Calculated properties

* SrCuAsF7 (No. 2): DFT-r2SCAN unit cell volume (Z = 2) 289.2 Å³
* Hg3STe2 (No. 36): PET-OMAD-S (machine-learned potential) volume of the unit cell 748.4 Å³, number of atoms in the cell 24
* CrPt8Zn2 (C2/m): DFT-r2SCAN cell volume (22 atoms) 326.3 Å³
* CoNiSi (Pnma): DFT-PBE volume of the unit cell (12 atoms) 129.6 Å³
* Ti2TaMo3 (No. 6): SOGGA volume of the conventional unit cell 94.21 Å³, number of formula units Z 1
* Lu3ScC2Cl4 (Pm): rVV10 (remark: doubtful: it relaxed to a cell whose proportions differ from the given one's by over 8%) unit cell volume 199.1 Å³, number of formula units Z 1
* CoSiP2 (C2): MACE-MPA-0 (machine-learned potential) unit cell volume 131.3 Å³, number of formula units Z 2
* KSrTiOsO6 (No. 70): r2SCAN+U cell volume (Z = 16) 1917 Å³, volume per atom 11.98 Å³